orthorhombic SRO327 [Ccce] | HSE06 hybrid DFT | electron effective mass along the lightest direction: 2.5 m0 | largest eigenvalue of the electron effective-mass tensor: 6.5 m0 | electron density-of-states effective mass: 2.8 m0 | NC (300 K): 1.2e+20 cm^-3 | mh: 2.7 m0 | mh* in the lightest direction: 1.8 m0
tetragonal V4Mo3Al [P4/mmm] | r2SCAN meta-GGA | spectral width of the hyperbolic regime: 0.00 eV | mean imaginary part of the interband dielectric function from 800 to 2500 nm: 59
tetragonal Sr2Pd4InGe3 [P-4m2] | r2SCAN meta-GGA | modulus of the indium nuclear quadrupole coupling e²Qq/h: 126 MHz | maximum indium nuclear quadrupole resonance (NQR) frequency: 21.0 MHz
hexagonal WS2 (0001)/cubic Rb2O (111) | r2SCAN+rVV10 with HSE06 band edges | VBM of WS2 relative to Rb2O: -0.455 eV | CBM of WS2 relative to Rb2O: -1.70 eV
ScMg3Zn8 [P3m1] | r2SCAN meta-GGA | dNN(Zn–Zn): 2.52 Å | nearest-neighbour bond length d(Mg–Zn): 2.99 Å | nearest-neighbour bond length d(Sc–Zn): 2.99 Å
triclinic Ag2F5 [P-1], absolute temperature 300 K | r2SCAN meta-GGA | median heat-carrier MFP: 3.5 nm | median phonon group velocity (heat-carrying modes): 1.6 km/s | median relaxation time τ of the heat carriers: 2.4 ps
hexagonal Sc3In [P63/mmc], (10-11) surface plane, top layer 2 Sc, then ScIn | r2SCAN meta-GGA | work function φ: 3.2 eV
Zr3Pd2Zn4 [Cccm] | r2SCAN meta-GGA | g(EF): 0.49 per eV per atom
Y4Ni3C5 [C2/m], (201) surface, no spin | r2SCAN meta-GGA | work function φ: 3.4 eV
tetragonal ScPd2Sb [I4/mmm] | DFT (PBEsol) | lowest q = 0 optical phonon frequency ν_opt (minus sign if imaginary): 84.76 1/cm
tetragonal KBiSnCl6 [P42nm] | r2SCAN+rVV10 | Vzz at the K nucleus: 0.39 ×10²¹ V/m² | electric field gradient asymmetry η at the potassium nucleus: 0.71 | modulus of the potassium nuclear quadrupole coupling e²Qq/h: 0.572 MHz | maximum potassium nuclear quadrupole resonance (NQR) frequency: 0.309 MHz | Vzz at the Bi nucleus: 6.10 ×10²¹ V/m² | electric field gradient asymmetry η at the bismuth nucleus: 0.31
orthorhombic C4H12FNO4Os [Aem2] | r2SCAN+rVV10 | nearest-neighbour bond length d(H–C): 1.09 Å | nearest-neighbour bond length d(N–C): 1.49 Å | nearest-neighbour bond length d(Os–O): 1.72 Å | nearest-neighbour bond length d(Os–F): 2.10 Å
monoclinic Cs2Zn(SO4)2·6H2O [P21/c] | r2SCAN meta-GGA | stiffness coefficient c11: 41.4 GPa | stiffness coefficient c12: 20.1 GPa | stiffness coefficient c13: 24.4 GPa | stiffness coefficient c22: 47.1 GPa | stiffness coefficient c23: 15.3 GPa | stiffness coefficient c33: 41.9 GPa
orthorhombic Nd3TcO7 [Amm2] | r2SCAN meta-GGA | formation enthalpy: -3.1 eV/atom
trigonal rubidium tellurite [P321], biaxially strained by +1.5% in the (0001) plane, cell otherwise fixed | HISS | lowest q = 0 optical phonon frequency ν_opt (minus sign if imaginary): 52.70 1/cm
tetragonal Zr2CoPdCu2In2 [P-4m2] | r2SCAN meta-GGA | nearest-neighbour bond length d(Co–In): 2.76 Å | nearest-neighbour bond length d(Cu–In): 2.76 Å | nearest-neighbour bond length d(Zr–Co): 2.76 Å | nearest-neighbour bond length d(Zr–Cu): 2.76 Å | nearest-neighbour bond length d(Pd–In): 2.81 Å